Calculated properties

crystal, symmetry, functional, L* value, color coordinate a*, CIELAB b*, chroma in the CIE L*a*b* colour space
Ba₄Pd, "I4/mmm, No. 139", r2SCAN+rVV10, 78, 1, 9, 9
ScMgHfFe, "P4mm, No. 99", DFT-r2SCAN, 78, -1, 2, 3
La₃Ge₄, "Immm, No. 71", DFT-r2SCAN, 71, 1, -6, 6
Ti₄Fe₇Ge₆, "Im-3m, No. 229", DFT-r2SCAN, 76, 1, 1, 2
Mg₈Ni₂Ir, "C2/m, No. 12", DFT-r2SCAN, 80, 3, -4, 5
CaPtAl4, Cmcm, DFT-r2SCAN, 81, 2, 1, 2
YPd3Pt2, R-3m, DFT-r2SCAN, 76, 4, 11, 11
Nb₄MoRh, "P2/m, No. 10", DFT-r2SCAN, 85, 0.00, 6, 6
Pt₅AgAs, "P4/mmm, No. 123", DFT-r2SCAN, 85, 0.00, 7, 7
Ta4ZnSiC2, P-6m2, DFT-r2SCAN, 76, 1, 1, 2
Mg₆ZnIn₂, "P4₂/mnm, No. 136", DFT-r2SCAN, 94, 0.00, 0.00, 0.00
Ag₄ZnIn, "C2/m, No. 12", DFT-r2SCAN, 86, 6, 2, 7
V₂CrPd, "P4/mmm, No. 123", DFT-r2SCAN, 79, -2, -1, 2
Ba₂Mg₄InGe₃, "P-4m2, No. 115", DFT-r2SCAN, 71, -2, -8, 8
HfTiRh2, P4/mmm, DFT-r2SCAN, 74, 2, 1, 2
CaCuAu₄Zn₂, "R-3m, No. 166", DFT-r2SCAN, 89, 1, 8, 8